At the r2SCAN+rVV10 level, AgTcBr5 (C2/c) shows an electron mass (at 3° from c) of 0.42 m_e, an electron mass (along b) of 5.6 m_e and an electron mass (at 3° from the normal to the bc plane) of 12 m_e.